Computed values

We ran r2SCAN on cubic Au3Cd in Pm-3n, #223 (no spin) and found that its theoretical density is 15.58 g/cm³, its crystal binding energy relative to isolated atoms is 2.89 eV per atom and its N(EF) is 0.33 per eV per atom.
When monoclinic K2ScCrO4 in P2/m, #10 is calculated with r2SCAN+U, the theoretical density is 3.87 g/cm³ and the E_compound − E_competing phases is 22 meV/atom.
When tetragonal Ba2Po5Te in P4/mmm, #123 is calculated with r2SCAN, the theoretical density is 7.18 g/cm³, the E_compound − E_competing phases is 167 meV/atom, the crystal binding energy relative to isolated atoms is 3.00 eV per atom and the N(EF) is 0.34 per eV per atom.
We ran r2SCAN+rVV10 on orthorhombic aluminum niobate in Pnnm, #58 and found that its theoretical density is 4.52 g/cm³ and its crystal binding energy relative to isolated atoms is 6.74 eV per atom.
When orthorhombic MgMnS2 in Pmma, #51 is calculated with r2SCAN+rVV10, the theoretical density is 3.44 g/cm³, the E_compound − E_competing phases is 31 meV/atom and the crystal binding energy relative to isolated atoms is 4.23 eV per atom.
When defect chalcopyrite CdAl2Te4 is calculated with PBE, the theoretical density is 4.76 g/cm³, the E_compound − E_competing phases is -11 meV/atom and the crystal binding energy relative to isolated atoms is 2.94 eV per atom. As measured, it has a density of 5.1 g/cm³ (defect chalcopyrite, structure assignment uncertain).
When orthorhombic TlFe4Te5 in Pmm2, #25 is calculated with r2SCAN, the theoretical density is 6.90 g/cm³, the crystal binding energy relative to isolated atoms is 3.19 eV per atom and the N(EF) is 0.567 per eV per atom.
When Y2AuIn in Fm-3m is calculated with r2SCAN, the theoretical density is 8.13 g/cm³, the E_compound − E_competing phases is 70 meV/atom, the crystal binding energy relative to isolated atoms is 4.24 eV per atom and the N(EF) is 0.51 per eV per atom.
We ran r2SCAN+rVV10 on CaTlPbBi in Pmmm and found that its theoretical density is 9.36 g/cm³, its crystal binding energy relative to isolated atoms is 3.00 eV per atom and its N(EF) is 0.36 per eV per atom.
We ran r2SCAN on monoclinic Li2CuTaO4 in C2/c, #15 and found that its theoretical density is 6.34 g/cm³, its E_compound − E_competing phases is 24 meV/atom and its crystal binding energy relative to isolated atoms is 5.62 eV per atom.
We ran PBE on ZrNiAl-type LaPdSn and found that its theoretical density is 8.28 g/cm³, its crystal binding energy relative to isolated atoms is 4.64 eV per atom and its N(EF) is 0.28 per eV per atom.
When monoclinic iron(III) selenide in Cc, #9 is calculated with r2SCAN, the theoretical density is 4.74 g/cm³ and the crystal binding energy relative to isolated atoms is 3.70 eV per atom.
We ran r2SCAN+rVV10 on rhombohedral TlTaO3 in R3m, #160 and found that its theoretical density is 9.63 g/cm³, its E_compound − E_competing phases is -67 meV/atom and its crystal binding energy relative to isolated atoms is 6.36 eV per atom.
We ran r2SCAN on monoclinic Li5CuO4 in P2/c, #13 (no spin) and found that its theoretical density is 3.10 g/cm³ and its crystal binding energy relative to isolated atoms is 4.02 eV per atom.
When trigonal yttrium oxyselenide in P-3m1, #164 is calculated with r2SCAN, the theoretical density is 5.54 g/cm³, the E_compound − E_competing phases is -86 meV/atom and the crystal binding energy relative to isolated atoms is 6.70 eV per atom.
We ran r2SCAN+U on orthorhombic manganese selenite in Ima2, #46 and found that its theoretical density is 3.89 g/cm³.
We ran r2SCAN+U on monoclinic LiNiFeO3 in C2/m, #12 and found that its theoretical density is 5.27 g/cm³ and its E_compound − E_competing phases is 26 meV/atom.
When NaMnCrBr6 in R3 is calculated with r2SCAN+U, the theoretical density is 4.15 g/cm³ and the E_compound − E_competing phases is 101 meV/atom.
We ran r2SCAN on cubic Hf6AlSn in Pm-3, #200 and found that its theoretical density is 12.03 g/cm³, its mean nearest-neighbour distance is 2.818 angstrom, its unit-cell edge length a is 5.517 angstrom and its average distance from Hf to its 14 nearest neighbors is 3.206 angstrom.
We ran r2SCAN on rhombohedral Li2BeB in R3m, #160 and found that its theoretical density is 1.31 g/cm³, its crystal binding energy relative to isolated atoms is 3.11 eV per atom and its N(EF) is 0.364 per eV per atom.
When orthorhombic K2VAsO5 in Pma2, #28 is calculated with r2SCAN, the theoretical density is 2.91 g/cm³ and the crystal binding energy relative to isolated atoms is 4.72 eV per atom.
We ran r2SCAN on orthorhombic LiLaSnGe in Cmcm, #63 and found that its theoretical density is 6.13 g/cm³, its E_compound − E_competing phases is 9 meV/atom, its crystal binding energy relative to isolated atoms is 3.90 eV per atom and its N(EF) is 0.25 per eV per atom.
We ran r2SCAN on hexagonal Hf3Zn4Ge2 in P-62m, #189 and found that its theoretical density is 10.51 g/cm³, its crystal binding energy relative to isolated atoms is 4.00 eV per atom and its N(EF) is 0.57 per eV per atom.
When double perovskite Cs2NaMoCl6 is calculated with PBE, the theoretical density is 3.34 g/cm³, the E_compound − E_competing phases is 20 meV/atom and the crystal binding energy relative to isolated atoms is 3.34 eV per atom.
We ran r2SCAN on monoclinic CsPb2ReO6 in P21/m, #11 and found that its theoretical density is 6.10 g/cm³, its E_compound − E_competing phases is 50 meV/atom and its crystal binding energy relative to isolated atoms is 4.77 eV per atom.
When trigonal LaThPd2P2 in P-3m1, #164 is calculated with r2SCAN, the theoretical density is 8.58 g/cm³, the crystal binding energy relative to isolated atoms is 5.52 eV per atom and the N(EF) is 0.563 per eV per atom.
We ran optB86b-vdW on trigonal Si4HBr in P3m1, #156 and found that its theoretical density is 2.53 g/cm³ and its E_compound − E_competing phases is 43 meV/atom.
When rhombohedral Na2Mg(CO3)2 in R-3m, #166 is calculated with r2SCAN, the theoretical density is 2.72 g/cm³, the E_compound − E_competing phases is 18 meV/atom and the crystal binding energy relative to isolated atoms is 5.30 eV per atom. In the lab, Na2Mg(CO3)2 (eitelite, R-3) shows a density of 2.74 g/cm³.
We ran r2SCAN+U on rhombohedral lead nickelate in R-3, #148 and found that its theoretical density is 8.68 g/cm³ and its E_compound − E_competing phases is 44 meV/atom.
We ran r2SCAN on ScTiO3 in R32 and found that its theoretical density is 4.23 g/cm³, its E_compound − E_competing phases is 64 meV/atom and its crystal binding energy relative to isolated atoms is 6.89 eV per atom.
When B20 ruthenium monosilicide is calculated with PBEsol, the theoretical density is 8.314 g/cm³, the mean nearest-neighbour distance is 2.380 angstrom, the unit-cell edge length a is 4.690 angstrom and the ⟨dNN⟩ (Ru site, 13-fold coordination) is 2.683 angstrom. In the lab, RuSi (P213) shows a density of 8.25 g/cm³ (FeSi type) and a = 4.703 Å (FeSi type).
We ran rev-vdW-DF2 on monoclinic KAuTe2 in C2/m, #12 and found that its theoretical density is 5.97 g/cm³ and its E_compound − E_competing phases is 101 meV/atom.